Simulation summary

| Crystal | Space group | Case | Functional | Remark | Result |
|---|---|---|---|---|---|
| NiW5Mo2S14 | P1 | interstitial H | r2SCAN+rVV10, against HSE06's band edges | - | depth of the donor charge transition level from the CBM 0.71 eV; acceptor ionization energy 1.00 eV; ionization energy of the deepest defect level, measured from the nearer band edge 0.43 eV; defect formation energy of interstitial hydrogen in the +1 charge state for E_F at the top of the valence band 1.55 eV |
| Ag₂GeHgSe₃Te | Cm | Ag self-interstitial | a hydrogen-like model (on r2SCAN+rVV10's band mass) | a hydrogen-like estimate | depth of the donor charge transition level from the CBM 0.01 eV; ionization energy of the deepest defect level, measured from the nearer band edge 0.01 eV |
| In3AlO6 | R-3 | interstitial H | a hydrogen-like model (on r2SCAN's band mass) | a hydrogen-like estimate | depth of the donor charge transition level from the CBM 0.03 eV; ionization energy of the deepest defect level, measured from the nearer band edge 0.03 eV |
| AgCu₂SbSe₄ | I4̄2m | interstitial Ni atom | r2SCAN, against HSE06's band edges | - | depth of the donor charge transition level from the CBM 0.04 eV; ionization energy of the deepest defect level, measured from the nearer band edge 0.04 eV |